{"formula": "double perovskite LiO6OsSm2", "xc": "DFT (r2SCAN)", "vibrational free energy at 50 K [meV/atom]": 62, "vibrational free energy at 100 K [meV/atom]": 61, "vibrational free energy at 200 K [meV/atom]": 51, "vibrational free energy at 298 K [meV/atom]": 33, "vibrational free energy at 600 K [meV/atom]": -58, "vibrational free energy at 1000 K [meV/atom]": -234}
{"formula": "cobaltaustinite (AsCaCoHO5)", "xc": "r2SCAN+U", "average Bader volume of Ca [Å³]": 12.0, "average Bader volume of Co [Å³]": 9.0, "average Bader volume of H [Å³]": 1.6, "average Bader volume of As [Å³]": 7.7, "average Bader volume of O [Å³]": 13.9}
{"formula": "CaLa3Zn3", "sg": "Cmmm", "xc": "DFT (r2SCAN)", "ħω_p [eV]": 2.14, "Fermi velocity vF (rms) [×10⁵ m/s]": 2.62, "bulk resistivity × electron mean free path [×10⁻¹⁶ Ω m²]": 30.5, "plasma frequency along the direction where it is lowest [eV]": 1.73, "plasma frequency along the direction where it is highest [eV]": 2.55, "ρ0λ along the best axis [×10⁻¹⁶ Ω m²]": 22.5}
{"formula": "Au3Ge4PdSr2", "sg": "P-4m2", "xc": "DFT (r2SCAN)", "DOS at the Fermi level [per eV per atom]": 0.45}
{"formula": "Cu3HfZr", "sg": "Cmcm", "xc": "DFT (r2SCAN)", "average Bader volume of Hf [Å³]": 16.0, "average Bader volume of Zr [Å³]": 14.7, "average Bader volume of Cu [Å³]": 16.3}
{"formula": "Nb14PdRu", "sg": "Cmmm", "xc": "DFT (r2SCAN)", "4d orbital population per Nb atom (occupied states)": 4.2, "occupied Nb 4d band centre relative to EF [eV]": -1.84, "4d orbital population per Ru atom (occupied states)": 7.2, "occupied Ru 4d band centre relative to EF [eV]": -2.79, "4d orbital population per Pd atom (occupied states)": 9.1, "occupied Pd 4d band centre relative to EF [eV]": -4.12}
{"formula": "BiF6In", "sg": "R-3", "xc": "DFT (r2SCAN)", "11 component of the elastic stiffness tensor in Voigt notation [GPa]": 22.7, "12 component of the elastic stiffness tensor in Voigt notation [GPa]": -6.9, "13 component of the elastic stiffness tensor in Voigt notation [GPa]": 14.4, "33 component of the elastic stiffness tensor in Voigt notation [GPa]": 47.6, "44 component of the elastic stiffness tensor in Voigt notation [GPa]": 28.7, "14 component of the elastic stiffness tensor in Voigt notation [GPa]": -13.1}
{"formula": "AsBr2Ir", "sg": "P3m1", "case": "193Ir Mössbauer spectroscopy", "xc": "r2SCAN+rVV10", "Ir IS vs. Ir metal [mm/s]": -0.44}
{"formula": "Ca2RhTaO6", "sg": "P21/c", "case": "electrons", "xc": "HSE06 + SOC", "thermopower at 300 K for a doping level of 1e+18 cm⁻³ [μV K⁻¹]": -578, "thermopower at 300 K for a doping level of 1e+19 cm⁻³ [μV K⁻¹]": -387, "thermopower at 300 K for a doping level of 1e+20 cm⁻³ [μV K⁻¹]": -224, "thermopower at 300 K for a doping level of 1e+21 cm⁻³ [μV K⁻¹]": -74}
{"formula": "Cu4TiTe4", "sg": "I-42m", "xc": "DFT (r2SCAN)", "Cu root mean square displacement (1D RMSD) at 298 K [angstrom]": 0.118, "Ti root mean square displacement (1D RMSD) at 298 K [angstrom]": 0.083, "Te root mean square displacement (1D RMSD) at 298 K [angstrom]": 0.098}
{"formula": "Gd3WO6Cl3", "sg": "P63/m", "case": "at 600 K", "xc": "DFT (r2SCAN)", "a-axis phonon thermal conductivity κph [W m⁻¹ K⁻¹]": 0.96, "b-axis lattice thermal conductivity [W m⁻¹ K⁻¹]": 0.96, "lattice thermal conductivity along the c axis [W m⁻¹ K⁻¹]": 2.1}
{"formula": "GeNi3Zn3", "sg": "R-3m", "xc": "DFT (r2SCAN)", "interband contribution to ε2 at 0.5 eV": 99, "interband contribution to ε2 at 0.75 eV": 51, "interband contribution to ε2 at 1 eV": 24, "interband contribution to ε2 at 1.25 eV": 16, "interband contribution to ε2 at 1.5 eV": 14, "interband contribution to ε2 at 2 eV": 12}